First-principles data

formula & space group & theory & states at the Fermi level [per eV per atom] \\
\hline
Ti2IrAu2 intermetallic & Cmmm, No. 65 & r²SCAN & 0.69 \\
NiPd6Ag2 intermetallic & Fmmm, No. 69 & r²SCAN & 0.60 \\
molybdenum iron boride (Mo2Fe21B6) & Fm-3m, No. 225 & r²SCAN & 0.43 \\
Ti6AuC4 & Cmcm & r²SCAN & 0.36 \\